DFT results

Compound; Symmetry; Theory; Elastic constant C33 [GPa]; Elastic constant C44 [GPa]; Poisson's ratio (Hill average); Longitudinal speed of sound in a polycrystal [km/s]; Transverse speed of sound in a polycrystal [km/s]; Elastic Debye temperature [K]
LaPdGa₃; I4mm, no. 107; DFT (PBEsol); 138.7; 43.34; 0.314; 4.336; 2.256; 279.1